- rhombohedral CoAlO3 (cobalt aluminum oxide) (R3c): fully quasi-harmonic phonons in HSE06 (with r2SCAN's k-mesh correction) full-QHA orientation-averaged linear expansion coefficient αL at 300 K with the HSE06 hybrid functional 4.9 ×10⁻⁶ K⁻¹